Be3 P3 Tb1 [R-3]; DFT-r2SCAN; in-plane (ab) hole effective mass 0.29 m_e; hole effective mass along the c axis 0.52 m_e